Computed values

Ga₃AlO₆ [No. 2] / HSE / magnetic moment per formula unit: 0.00 μB
CoCu [No. 187] / r²SCAN / total spin moment: 1.76 μB per formula unit
Fe₃Mn₂Pt₄Ni₃ [No. 10] / GGA-PBEsol (remark: doubtful; another spin order may be lower) / magnetic moment: 11.97 μB/formula unit
Ra2AgReO6 [Fm-3m] / r²SCAN / total spin moment per formula unit: 0.00 μB
Pr₄Pt₁₆B₃ [No. 25] / r2SCAN+rVV10 (remark: 4f moments left out) / net magnetic moment: 0.00 μB per formula unit
D03 Fe₃Ge / MS2 / total magnetic moment per formula unit: 5.96 μB
Fr₂RbEuF₆ [No. 225] / r²SCAN / total spin moment per formula unit: 6.0 μB
TlSr₂TaO₆ [No. 87] / r2SCANh / total magnetic moment per formula unit: 0.00 μB
chalcopyrite-type LiPN₂ / r²SCAN / net moment: 0.00 μB/formula unit
Sr₂₄Ca₇SnO₃₂ [No. 160] / PBE0 / net moment per formula unit: 0.00 μB
Th₂Cu₂Se [No. 166] / r²SCAN / total spin moment per formula unit: 0.00 μB
Ba₂RuH₄ [No. 139] / r²SCAN / magnetic moment: 0.00 μB per formula unit
Ni9Cu3O16 [P-4m2] / PBE+U (remark: another spin order may be lower) / total spin moment per formula unit: 3.00 μB
LiRh [P-6m2] / r2SCAN+rVV10 (remark: the magnetic order is undecided) / magnetic moment: 0.00 μB/formula unit
PbSn₂ [No. 141] / r²SCAN / magnetic moment: 0.00 μB/formula unit
VGaO₃ [No. 63] / r²SCAN (remark: not the ground state) / magnetic moment: 2.0 μB/formula unit